{"formula": "Li3N", "sg": "P6/mmm", "xc": "SCAN", "volume of the conventional unit cell (Z = 1) [Å³]": 43.20, "volume per atom [Å³]": 10.80}
{"formula": "omega-phase titanium", "xc": "LDA", "volume of the unit cell (3 atoms) [Å³]": 47.53}
{"formula": "ordered Co₂AlSi₁.₅Ge₀.₅", "sg": "#8", "xc": "PET-OMat-S (machine-learned potential)", "unit cell volume (20 atoms) [Å³]": 255.1}
{"formula": "CsCmS₂", "sg": "#166", "xc": "r²SCAN+rVV10", "conventional cell volume (hexagonal axes) [Å³]": 359.0, "number of atoms in the cell": 12}